Cd2Si2As3P [#5], holes; HSE06 + SOC; (PF/τ)_max (300 K) 16 ×10¹⁰ W/(m K² s); (PF/τ)_max (600 K) 42 ×10¹⁰ W/(m K² s); (PF/τ)_max (900 K) 62 ×10¹⁰ W/(m K² s)
Mn4Fe2Sb3 [P-4m2]; r²SCAN; density of states at the Fermi level with spin-orbit coupling 0.28 per eV per atom
SnK2O2 [#19], electrons; HSE06 + SOC; Seebeck coefficient α for a doping density of 1e+18/cm³ at 900 K -747 μV/K; Seebeck coefficient α for a doping density of 1e+19/cm³ at 900 K -549 μV/K; Seebeck coefficient α for a doping density of 1e+20/cm³ at 900 K -351 μV/K; Seebeck coefficient α for a doping density of 1e+21/cm³ at 900 K -158 μV/K
Ga2Ag2TeSe3 [#5], Se monovacancy, site 4c at 0.25 0.23 0.29; DD-RSH-CAM; charge-state transition level (+2/0) referenced to the VBM 0.59 eV; charge-state transition level (+2/0) under the CBM 1.16 eV; charge-state transition level (0/−1) referenced to the VBM 1.31 eV; charge-state transition level (0/−1) under the CBM 0.44 eV; charge-state transition level (−1/−2) referenced to the VBM 1.69 eV; charge-state transition level (−1/−2) under the CBM 0.06 eV